Calculated properties

We ran r2SCAN on NaAg₃Ni₂O₆ (No. 167) (temperature: 300) and found that its c-axis lattice thermal conductivity at 300 K from the Boltzmann transport equation with r2SCAN is 15.37 W/mK.